Simulation summary

crystal, space group, system, theory, result
α-Bi2Ti4O11(100) on cubic AlP(100), -, -, r2SCAN+rVV10, separation work 1.39 J/m^2; d_min (film–substrate) 1.73 Å; interface dipole barrier -0.84 eV
NiGa2Al6, P-62m, -, DFT (r2SCAN), imaginary part of the interband dielectric function at 3 eV 24; imaginary part of the interband dielectric function at 5 eV 4.1
CdCN2, R-3m, "(11-20) surface, 15.9 Å film", DFT-LDA, calculated band gap 2.10 eV
RbNCl, "P2_1/c, monoclinic", -, r2SCAN+rVV10, m*_DOS (electrons) 10 m_0; NC (300 K) 8.5e+20 cm⁻³; CB1–CB2 separation 0.00 eV; hole mass 3.4 m_0; density of states effective mass of holes 7.9 m_0; valence band effective density of states Nv at 300 K 5.5e+20 cm⁻³
Ra2LaAsO6, Fm-3m, -, optB88-vdW, formation enthalpy -2.78 eV per atom
Ba2IrAuZn6, Fm-3m, -, DFT (r2SCAN), max. NQR freq. (Zn) 12.7 MHz
Ga4InPt3Y2, "P-4m2, tetragonal", -, DFT (r2SCAN), bare plasma frequency ωpl 4.95 eV; √⟨v_F²⟩ 6.27 ×10⁵ m/s; electrical resistivity times electron MFP 13.4 ×10⁻¹⁶ Ω m²; minimum plasma frequency 3.00 eV; highest plasma frequency ωp in any direction 5.68 eV; ρ × λ (best axis) 10.2 ×10⁻¹⁶ Ω m²
Bi2Ga3Ba2, "C2/m, monoclinic", -, r2SCAN+rVV10, atomic volume 31.1 Å3/atom